Simulation summary

Calculations on AcSnRuO6 in P-31c, #163 with r²SCAN yield a nearest-neighbour bond length d(Ru–O) of 1.96 Å, a nearest-neighbour bond length d(Sn–O) of 2.07 Å and a nearest-neighbour bond length d(Ac–O) of 2.54 Å.